At the r2SCAN meta-GGA level, AlHfZr (P6₃/mmc) shows a mean interband ε2 from 800 to 2500 nm of 24.
At the r²SCAN+rVV10 level, CaLa₂OSn (P4/mmm) shows a mean interband ε2 from 800 to 2500 nm of 20.
According to r2SCAN meta-GGA, AsLaO (P2₁/m) has a mean interband ε2 from 800 to 2500 nm of 9.5.
At the r2SCAN meta-GGA level, GeSi₃Ti₂ (C222₁) shows a mean interband ε2 from 800 to 2500 nm of 24.
According to r2SCAN meta-GGA, IrNiTiZn (I4̄m2) has a mean interband ε2 from 800 to 2500 nm of 26.
According to r2SCAN meta-GGA, Co2RuIr (I-4m2) has a mean interband ε2 from 800 to 2500 nm of 57.
According to r2SCAN meta-GGA, Ti10GeSb6 (P-31m) has a mean interband ε2 from 800 to 2500 nm of 40.
At the r2SCAN meta-GGA level, Ge₃Pd₂RuSc₃ (Amm2) shows a mean interband ε2 from 800 to 2500 nm of 24.